Simulation summary

crystal & symmetry & method & remark & bulk over shear modulus & longitudinal sound speed [km/s] & transverse sound speed [km/s] & mean sound speed [km/s] & Debye temperature [K] & minimum lattice thermal conductivity [W/(m K)] \\
\hline
trigonal Sc₃ZnGa₂ & P-3m1 & r2SCAN & metallic, and in good metals electrons carry most of the heat & 1.82 & 5.38 & 3.03 & 3.38 & 380 & 0.91 \\
monoclinic TaMoAs₄ & Cm & r2SCAN & metallic, and in good metals electrons carry most of the heat & 1.63 & 5.37 & 3.12 & 3.46 & 397 & 0.96 \\
tetragonal MgRhIn₅ & P4/mmm & r2SCAN & metallic, and in good metals electrons carry most of the heat & 7.13 & 3.20 & 1.10 & 1.25 & 132 & 0.38 \\
Zr7Bi2 & P-62m & r2SCAN & metallic, and in good metals electrons carry most of the heat & 2.51 & 4.21 & 2.15 & 2.40 & 249 & 0.57 \\
tetragonal CaRhZnSi₂ & I-4m2 & r2SCAN & metallic, and in good metals electrons carry most of the heat & 2.06 & 5.91 & 3.21 & 3.58 & 416 & 1.0 \\
hexagonal PrAuGe & P6₃mc & r2SCAN & metallic, and in good metals electrons carry most of the heat & 2.04 & 3.91 & 2.13 & 2.37 & 248 & 0.56 \\
Cs2CaMgAs2 & P-4m2 & r2SCAN+rVV10 & - & 1.71 & 3.35 & 1.92 & 2.13 & 198 & 0.39 \\
tetragonal Pd₆ZnAl & P4/mmm & r2SCAN & metallic, and in good metals electrons carry most of the heat & 4.17 & 4.71 & 2.01 & 2.27 & 277 & 0.82 \\